Computed values

Ga2MgAs2 (space group R-3m) by r2SCAN meta-GGA → conventional cell volume (hexagonal axes, 15 atoms) 318.0 Å³
ThCrH8 (space group Amm2) by DFT (PBE) → unit-cell volume 148.2 Å³, number of formula units Z 2
ordered TiSi0.5Ge0.5 (space group P2/m) by PET-OMAD-S (machine-learned potential) → cell volume 59.17 Å³, number of atoms in the cell 4, volume per atom 14.79 Å³
YLa3O6 (space group R-3) by HSE06 hybrid DFT → volume of the unit cell (hexagonal axes, Z = 6) 1043 Å³